According to hybrid DFT (HSE06), InBiTeO6 (P-31c) has a computed direct band gap of 3.68 eV, a computed band gap with SOC of 2.92 eV and a computed SOC-corrected minimum direct gap of 3.24 eV.